We ran PBEsol on TaN in P6_3/mmc, #194 and found that its volume of the conventional unit cell is 85.20 Å³ and its number of atoms in the cell is 8. When TaNbO5 in Cmcm, #63 is calculated with SevenNet-0 (machine-learned potential), the volume of the conventional unit cell (28 atoms) is 545.6 Å³. When strontianite (SrCO3) in Pnma, #62 is calculated with PBE, the volume of the conventional unit cell is 268.7 Å³ and the number of formula units Z is 4. When CeSI in Pbca is calculated with CHGNet 0.3.0 (machine-learned potential) (remark: doubtful: it relaxed to a cell whose proportions differ from the given one's by over 8%), the volume of the conventional unit cell is 751.0 Å³, the number of formula units Z is 8 and the volume per atom is 31.29 Å³. We ran RPBE on SnGeO4 in I-4m2, #119 and found that its volume of the conventional unit cell is 153.8 Å³ and its number of formula units Z is 2. When CdHgTe2 in Pmn21 is calculated with PBEsol, the volume of the conventional unit cell is 291.2 Å³ and the number of formula units Z is 2. We ran HSE06 on TiPd3 in I4/mmm, #139 and found that its volume of the conventional unit cell is 118.1 Å³ and its number of formula units Z is 2. We ran r2SCAN+rVV10 on Zn2AlO2(AsO4) in P2_1/c, #14 and found that its volume of the conventional unit cell is 470.4 Å³ and its number of formula units Z is 4. We ran MACE-MPA-0 (machine-learned potential) on YCo2In in Pmma, #51 and found that its volume of the conventional unit cell is 143.9 Å³ and its number of formula units Z is 2. When Ni4SeS3 in P-6m2, #187 is calculated with r2SCAN, the volume of the conventional unit cell is 116.6 Å³ and the number of formula units Z is 1. When CaGeF4 in Amm2 is calculated with r2SCAN, the volume of the conventional unit cell (12 atoms) is 169.0 Å³. We ran LDA on Nb2CB in R-3m and found that its volume of the conventional unit cell (hexagonal axes) is 135.9 Å³, its number of formula units Z is 3 and its volume per atom is 11.32 Å³. When MgBeHg2Te4 in I-42m, #121 is calculated with PBEsol, the volume of the conventional unit cell is 488.7 Å³ and the number of atoms in the cell is 16. When MnPd7 in I4/mmm, #139 is calculated with PBEsol, the volume of the conventional unit cell is 231.0 Å³, the number of formula units Z is 2 and the volume per atom is 14.44 Å³. When HfP2 in P4/nmm, #129 is calculated with HSE06, the volume of the conventional unit cell is 97.80 Å³, the number of atoms in the cell is 6 and the volume per atom is 16.30 Å³. We ran PBEsol on CdZn4S5 in R3m, #160 and found that its volume of the conventional unit cell (hexagonal axes) is 608.0 Å³ and its number of formula units Z is 3. When Si2Cl in R-3m, #166 is calculated with rev-vdW-DF2, the volume of the conventional unit cell (hexagonal axes) is 422.1 Å³ and the number of formula units Z is 6. We ran PBE+D3 on M'-YTaO4 in P2/c and found that its volume of the conventional unit cell (Z = 2) is 147.6 Å³. When tetragonal WSi2 in I4/mmm is calculated with PBEsol, the volume of the conventional unit cell is 80.08 Å³ and the number of atoms in the cell is 6. We ran PBEsol on Co3PdMn2 in P3m1, #156 and found that its volume of the conventional unit cell (Z = 1) is 67.14 Å³. We ran r2SCAN+rVV10 on Al2RhC4O4Cl7 in P-1 and found that its volume of the conventional unit cell is 783.4 Å³, its number of formula units Z is 2 and its volume per atom is 21.76 Å³. We ran r2SCAN+rVV10 on AgZnInTe3 in Cm, #8 and found that its volume of the conventional unit cell (12 atoms) is 379.9 Å³. When Li2NaTa3O9 in P-3m1 is calculated with LDA, the volume of the conventional unit cell (Z = 1) is 181.3 Å³. We ran r2SCAN on LiTi3O2 in P63/mmc and found that its volume of the conventional unit cell (Z = 2) is 142.4 Å³.